[DFT-r2SCAN] Sc₄Mo₂C₃O₃ in P3̄m1: conventional cell volume = 131.4 Å³, number of formula units Z = 1, volume per atom = 10.95 Å³
[CHGNet 0.3.0 (machine-learned potential)] kesterite-type copper manganese tin sulfide (remark: not the ground state): conventional cell volume = 329.1 Å³, number of formula units Z = 2